Computed values

| Formula | Space group | Case | Theory | Remark | Result |
|---|---|---|---|---|---|
| monoclinic Au2B2SeS3 | C2 | electrons | HSE06 + spin-orbit coupling | - | 300 K Seebeck coefficient when doped to 1e+18 carriers per cubic centimeter -349 μV/K; 300 K Seebeck coefficient when doped to 1e+19 carriers per cubic centimeter -165 μV/K; 300 K Seebeck coefficient when doped to 1e+20 carriers per cubic centimeter -48 μV/K |
| orthorhombic SrNb2O4 | Pbcm | electrons | r2SCAN + spin-orbit coupling | - | 300 K Seebeck coefficient when doped to 1e+18 carriers per cubic centimeter -628 μV/K; 300 K Seebeck coefficient when doped to 1e+19 carriers per cubic centimeter -430 μV/K; 300 K Seebeck coefficient when doped to 1e+20 carriers per cubic centimeter -236 μV/K; 300 K Seebeck coefficient when doped to 1e+21 carriers per cubic centimeter -62 μV/K |
| monoclinic Li2BeH4 | P2_1/c | holes | HSE06 + spin-orbit coupling | - | 300 K Seebeck coefficient when doped to 1e+18 carriers per cubic centimeter 623 μV/K; 300 K Seebeck coefficient when doped to 1e+19 carriers per cubic centimeter 428 μV/K; 300 K Seebeck coefficient when doped to 1e+20 carriers per cubic centimeter 250 μV/K; 300 K Seebeck coefficient when doped to 1e+21 carriers per cubic centimeter 114 μV/K |
| orthorhombic MgCrO4 | Cmcm | electrons | r2SCAN + spin-orbit coupling | - | 300 K Seebeck coefficient when doped to 1e+18 carriers per cubic centimeter -657 μV/K; 300 K Seebeck coefficient when doped to 1e+19 carriers per cubic centimeter -459 μV/K; 300 K Seebeck coefficient when doped to 1e+20 carriers per cubic centimeter -268 μV/K; 300 K Seebeck coefficient when doped to 1e+21 carriers per cubic centimeter -121 μV/K |
| tetragonal ErZnAsO | P4/nmm | holes | HSE06 | - | 300 K Seebeck coefficient when doped to 1e+18 carriers per cubic centimeter 607 μV/K; 300 K Seebeck coefficient when doped to 1e+19 carriers per cubic centimeter 409 μV/K; 300 K Seebeck coefficient when doped to 1e+20 carriers per cubic centimeter 216 μV/K; 300 K Seebeck coefficient when doped to 1e+21 carriers per cubic centimeter 64 μV/K |
| Ba4Bi2O | P21/m | holes | r2SCAN + spin-orbit coupling | The undoped crystal's own electrons and holes change the coefficient by 10 μV/K or more up to 10¹⁸ per cm³ at 600 K and up to 10¹⁹ at 900 K, and the second set's often at heavier doping and lower temperature too. Those values hang on the gap, and on giving electrons and holes the same relaxation time. r2SCAN usually makes a gap too narrow. HSE06 gives these bands a gap of 0.61 eV | 300 K Seebeck coefficient when doped to 1e+18 carriers per cubic centimeter 432 μV/K; 300 K Seebeck coefficient when doped to 1e+19 carriers per cubic centimeter 243 μV/K; 300 K Seebeck coefficient when doped to 1e+20 carriers per cubic centimeter 97 μV/K |
| orthorhombic Ba2GeS4 | Pnma | electrons | r2SCAN + spin-orbit coupling | - | 300 K Seebeck coefficient when doped to 1e+18 carriers per cubic centimeter -492 μV/K; 300 K Seebeck coefficient when doped to 1e+19 carriers per cubic centimeter -298 μV/K; 300 K Seebeck coefficient when doped to 1e+20 carriers per cubic centimeter -131 μV/K; 300 K Seebeck coefficient when doped to 1e+21 carriers per cubic centimeter -31 μV/K |
| tetragonal Hg2Cd2ZnTe5 | I-4m2 | electrons | r2SCAN + spin-orbit coupling | The undoped crystal's own electrons and holes change the coefficient by 10 μV/K or more up to 10¹⁸ per cm³ at 600 K and up to 10¹⁸ at 900 K, and the second set's often at heavier doping and lower temperature too. Those values hang on the gap, and on giving electrons and holes the same relaxation time. r2SCAN usually makes a gap too narrow. HSE06 gives these bands a gap of 0.60 eV | 300 K Seebeck coefficient when doped to 1e+18 carriers per cubic centimeter -119 μV/K; 300 K Seebeck coefficient when doped to 1e+19 carriers per cubic centimeter -43 μV/K |
| monoclinic HgCdTe2 | Cm | electrons | r2SCAN + spin-orbit coupling | The undoped crystal's own electrons and holes change the coefficient by 10 μV/K or more up to 10¹⁸ per cm³ at 600 K and up to 10¹⁸ at 900 K, and the second set's often at heavier doping and lower temperature too. Those values hang on the gap, and on giving electrons and holes the same relaxation time. r2SCAN usually makes a gap too narrow. HSE06 gives these bands a gap of 0.46 eV | 300 K Seebeck coefficient when doped to 1e+18 carriers per cubic centimeter -82 μV/K; 300 K Seebeck coefficient when doped to 1e+19 carriers per cubic centimeter -39 μV/K |
| Ag2ZnSiTe4 | I-4 | holes | r2SCAN + spin-orbit coupling | The undoped crystal's own electrons and holes change the coefficient by 10 μV/K or more up to 10¹⁸ per cm³ at 900 K, and the second set's often at heavier doping and lower temperature too. Those values hang on the gap, and on giving electrons and holes the same relaxation time. r2SCAN usually makes a gap too narrow. HSE06 gives these bands a gap of 1.38 eV | 300 K Seebeck coefficient when doped to 1e+18 carriers per cubic centimeter 395 μV/K; 300 K Seebeck coefficient when doped to 1e+19 carriers per cubic centimeter 218 μV/K; 300 K Seebeck coefficient when doped to 1e+20 carriers per cubic centimeter 104 μV/K; 300 K Seebeck coefficient when doped to 1e+21 carriers per cubic centimeter 38 μV/K |
| ZnV2O6 | Pbcn | electrons | HSE06 + spin-orbit coupling | - | 300 K Seebeck coefficient when doped to 1e+18 carriers per cubic centimeter -668 μV/K; 300 K Seebeck coefficient when doped to 1e+19 carriers per cubic centimeter -470 μV/K; 300 K Seebeck coefficient when doped to 1e+20 carriers per cubic centimeter -275 μV/K; 300 K Seebeck coefficient when doped to 1e+21 carriers per cubic centimeter -110 μV/K |
| Ba3Zn3(TeO6)(PO4)2 | P321 | electrons | HSE06 + spin-orbit coupling | - | 300 K Seebeck coefficient when doped to 1e+18 carriers per cubic centimeter -405 μV/K; 300 K Seebeck coefficient when doped to 1e+19 carriers per cubic centimeter -215 μV/K; 300 K Seebeck coefficient when doped to 1e+20 carriers per cubic centimeter -70 μV/K |
| monoclinic AuGeAs | C2 | holes | r2SCAN + spin-orbit coupling | The undoped crystal's own electrons and holes change the coefficient by 10 μV/K or more up to 10¹⁹ per cm³ at 600 K and up to 10²⁰ at 900 K, and the second set's often at heavier doping and lower temperature too. Those values hang on the gap, and on giving electrons and holes the same relaxation time. r2SCAN usually makes a gap too narrow. HSE06 gives these bands a gap of 0.46 eV | 300 K Seebeck coefficient when doped to 1e+18 carriers per cubic centimeter 433 μV/K; 300 K Seebeck coefficient when doped to 1e+19 carriers per cubic centimeter 246 μV/K; 300 K Seebeck coefficient when doped to 1e+20 carriers per cubic centimeter 98 μV/K; 300 K Seebeck coefficient when doped to 1e+21 carriers per cubic centimeter 42 μV/K |
| rhombohedral LaOF | - | holes | r2SCAN + spin-orbit coupling | - | 300 K Seebeck coefficient when doped to 1e+18 carriers per cubic centimeter 702 μV/K; 300 K Seebeck coefficient when doped to 1e+19 carriers per cubic centimeter 504 μV/K; 300 K Seebeck coefficient when doped to 1e+20 carriers per cubic centimeter 305 μV/K; 300 K Seebeck coefficient when doped to 1e+21 carriers per cubic centimeter 112 μV/K |
| orthorhombic SrSc2O4 | Cmcm | holes | HSE06 + spin-orbit coupling | - | 300 K Seebeck coefficient when doped to 1e+18 carriers per cubic centimeter 717 μV/K; 300 K Seebeck coefficient when doped to 1e+19 carriers per cubic centimeter 519 μV/K; 300 K Seebeck coefficient when doped to 1e+20 carriers per cubic centimeter 326 μV/K; 300 K Seebeck coefficient when doped to 1e+21 carriers per cubic centimeter 157 μV/K |
| trigonal Rb3NaBe2F8 | P-3m1 | holes | r2SCAN + spin-orbit coupling | The holes are so heavy that they may hop rather than move in bands, which the calculation assumes | 300 K Seebeck coefficient when doped to 1e+18 carriers per cubic centimeter 809 μV/K; 300 K Seebeck coefficient when doped to 1e+19 carriers per cubic centimeter 611 μV/K; 300 K Seebeck coefficient when doped to 1e+20 carriers per cubic centimeter 412 μV/K; 300 K Seebeck coefficient when doped to 1e+21 carriers per cubic centimeter 214 μV/K |
| Hf2ZrPd4Sb4 | I-42m | electrons | r2SCAN + spin-orbit coupling | The undoped crystal's own electrons and holes change the coefficient by 10 μV/K or more up to 10¹⁹ per cm³ at 900 K, and the second set's often at heavier doping and lower temperature too. Those values hang on the gap, and on giving electrons and holes the same relaxation time. HSE06 gives these bands a gap of 0.93 eV | 300 K Seebeck coefficient when doped to 1e+18 carriers per cubic centimeter -574 μV/K; 300 K Seebeck coefficient when doped to 1e+19 carriers per cubic centimeter -378 μV/K; 300 K Seebeck coefficient when doped to 1e+20 carriers per cubic centimeter -201 μV/K; 300 K Seebeck coefficient when doped to 1e+21 carriers per cubic centimeter -72 μV/K |
| LiB6C | Amm2 | electrons | HSE06 + spin-orbit coupling | - | 300 K Seebeck coefficient when doped to 1e+18 carriers per cubic centimeter -350 μV/K; 300 K Seebeck coefficient when doped to 1e+19 carriers per cubic centimeter -165 μV/K; 300 K Seebeck coefficient when doped to 1e+20 carriers per cubic centimeter -46 μV/K |
| monoclinic Ag2Al2GeO6 | C2/m | holes | HSE06 + spin-orbit coupling | - | 300 K Seebeck coefficient when doped to 1e+18 carriers per cubic centimeter 651 μV/K; 300 K Seebeck coefficient when doped to 1e+19 carriers per cubic centimeter 453 μV/K; 300 K Seebeck coefficient when doped to 1e+20 carriers per cubic centimeter 257 μV/K; 300 K Seebeck coefficient when doped to 1e+21 carriers per cubic centimeter 81 μV/K |
| orthorhombic BaGa2Te4 | Cccm | holes | r2SCAN + spin-orbit coupling | The undoped crystal's own electrons and holes change the coefficient by 10 μV/K or more up to 10¹⁸ per cm³ at 600 K and up to 10¹⁹ at 900 K, and the second set's often at heavier doping and lower temperature too. Those values, of which some even have their sign reversed, hang on the gap, and on giving electrons and holes the same relaxation time. r2SCAN usually makes a gap too narrow. HSE06 gives these bands a gap of 0.95 eV | 300 K Seebeck coefficient when doped to 1e+18 carriers per cubic centimeter 536 μV/K; 300 K Seebeck coefficient when doped to 1e+19 carriers per cubic centimeter 340 μV/K; 300 K Seebeck coefficient when doped to 1e+20 carriers per cubic centimeter 159 μV/K; 300 K Seebeck coefficient when doped to 1e+21 carriers per cubic centimeter 44 μV/K |
| orthorhombic Cs2PbO3 | Cmcm | electrons | HSE06 + spin-orbit coupling | - | 300 K Seebeck coefficient when doped to 1e+18 carriers per cubic centimeter -400 μV/K; 300 K Seebeck coefficient when doped to 1e+19 carriers per cubic centimeter -210 μV/K; 300 K Seebeck coefficient when doped to 1e+20 carriers per cubic centimeter -68 μV/K |
| spinel CdAl2S4 | Fd-3m | electrons | HSE06 + spin-orbit coupling | - | 300 K Seebeck coefficient when doped to 1e+18 carriers per cubic centimeter -469 μV/K; 300 K Seebeck coefficient when doped to 1e+19 carriers per cubic centimeter -278 μV/K; 300 K Seebeck coefficient when doped to 1e+20 carriers per cubic centimeter -117 μV/K; 300 K Seebeck coefficient when doped to 1e+21 carriers per cubic centimeter -34 μV/K |
| monoclinic Ag2ZnSnTe3S | Cm | electrons | r2SCAN + spin-orbit coupling | The undoped crystal's own electrons and holes change the coefficient by 10 μV/K or more up to 10¹⁸ per cm³ at 300 K, up to 10¹⁹ at 600 K and up to 10²⁰ at 900 K, and the second set's often at heavier doping and lower temperature too. Those values hang on the gap, and on giving electrons and holes the same relaxation time. r2SCAN usually makes a gap too narrow. HSE06 gives these bands a gap of 0.39 eV | 300 K Seebeck coefficient when doped to 1e+18 carriers per cubic centimeter -83 μV/K; 300 K Seebeck coefficient when doped to 1e+19 carriers per cubic centimeter -120 μV/K; 300 K Seebeck coefficient when doped to 1e+20 carriers per cubic centimeter -63 μV/K |
| orthorhombic BiTaO4 | Pnna | electrons | HSE06 + spin-orbit coupling | - | 300 K Seebeck coefficient when doped to 1e+18 carriers per cubic centimeter -582 μV/K; 300 K Seebeck coefficient when doped to 1e+19 carriers per cubic centimeter -384 μV/K; 300 K Seebeck coefficient when doped to 1e+20 carriers per cubic centimeter -198 μV/K; 300 K Seebeck coefficient when doped to 1e+21 carriers per cubic centimeter -70 μV/K |
| antifluorite Rb2O | - | holes | HSE06 + spin-orbit coupling | - | 300 K Seebeck coefficient when doped to 1e+18 carriers per cubic centimeter 828 μV/K; 300 K Seebeck coefficient when doped to 1e+19 carriers per cubic centimeter 630 μV/K; 300 K Seebeck coefficient when doped to 1e+20 carriers per cubic centimeter 432 μV/K; 300 K Seebeck coefficient when doped to 1e+21 carriers per cubic centimeter 239 μV/K |
| trigonal HgBr2 | P-3m1 | electrons | HSE06 + spin-orbit coupling | - | 300 K Seebeck coefficient when doped to 1e+18 carriers per cubic centimeter -321 μV/K; 300 K Seebeck coefficient when doped to 1e+19 carriers per cubic centimeter -142 μV/K; 300 K Seebeck coefficient when doped to 1e+20 carriers per cubic centimeter -38 μV/K |
| hexagonal BaGaAsO | P6_3mc | electrons | r2SCAN + spin-orbit coupling | - | 300 K Seebeck coefficient when doped to 1e+18 carriers per cubic centimeter -370 μV/K; 300 K Seebeck coefficient when doped to 1e+19 carriers per cubic centimeter -186 μV/K; 300 K Seebeck coefficient when doped to 1e+20 carriers per cubic centimeter -40 μV/K |
| monoclinic CuMg2InSe4 | Cm | holes | r2SCAN + spin-orbit coupling | The undoped crystal's own electrons and holes change the coefficient by 10 μV/K or more up to 10¹⁸ per cm³ at 300 K, up to 10¹⁹ at 600 K and up to 10²⁰ at 900 K, and the second set's often at heavier doping and lower temperature too. Those values, of which some even have their sign reversed, hang on the gap, and on giving electrons and holes the same relaxation time. r2SCAN usually makes a gap too narrow. HSE06 gives these bands a gap of 1.02 eV | 300 K Seebeck coefficient when doped to 1e+18 carriers per cubic centimeter 551 μV/K; 300 K Seebeck coefficient when doped to 1e+19 carriers per cubic centimeter 390 μV/K; 300 K Seebeck coefficient when doped to 1e+20 carriers per cubic centimeter 197 μV/K; 300 K Seebeck coefficient when doped to 1e+21 carriers per cubic centimeter 58 μV/K |
| monoclinic Pb2ZrTiO6 | Cm | holes | HSE06 + spin-orbit coupling | - | 300 K Seebeck coefficient when doped to 1e+18 carriers per cubic centimeter 442 μV/K; 300 K Seebeck coefficient when doped to 1e+19 carriers per cubic centimeter 248 μV/K; 300 K Seebeck coefficient when doped to 1e+20 carriers per cubic centimeter 87 μV/K; 300 K Seebeck coefficient when doped to 1e+21 carriers per cubic centimeter 54 μV/K |
| CaAg4F6 | P1 | holes | r2SCAN + spin-orbit coupling | The undoped crystal's own electrons and holes change the coefficient by 10 μV/K or more up to 10¹⁸ per cm³ at 600 K and up to 10¹⁹ at 900 K, and the second set's often at heavier doping and lower temperature too. Those values, of which some even have their sign reversed, hang on the gap, and on giving electrons and holes the same relaxation time. r2SCAN usually makes a gap too narrow. HSE06 gives these bands a gap of 2.35 eV; The holes are so heavy that they may hop rather than move in bands, which the calculation assumes | 300 K Seebeck coefficient when doped to 1e+18 carriers per cubic centimeter 786 μV/K; 300 K Seebeck coefficient when doped to 1e+19 carriers per cubic centimeter 587 μV/K; 300 K Seebeck coefficient when doped to 1e+20 carriers per cubic centimeter 389 μV/K; 300 K Seebeck coefficient when doped to 1e+21 carriers per cubic centimeter 189 μV/K |
| CsAl(NH2)4 | P4/n | holes | HSE06 + spin-orbit coupling | The holes are so heavy that they may hop rather than move in bands, which the calculation assumes | 300 K Seebeck coefficient when doped to 1e+18 carriers per cubic centimeter 776 μV/K; 300 K Seebeck coefficient when doped to 1e+19 carriers per cubic centimeter 578 μV/K; 300 K Seebeck coefficient when doped to 1e+20 carriers per cubic centimeter 379 μV/K; 300 K Seebeck coefficient when doped to 1e+21 carriers per cubic centimeter 181 μV/K |
| monoclinic NaAlP2O7 | P2_1/c | electrons | HSE06 + spin-orbit coupling | - | 300 K Seebeck coefficient when doped to 1e+18 carriers per cubic centimeter -404 μV/K; 300 K Seebeck coefficient when doped to 1e+19 carriers per cubic centimeter -213 μV/K; 300 K Seebeck coefficient when doped to 1e+20 carriers per cubic centimeter -68 μV/K |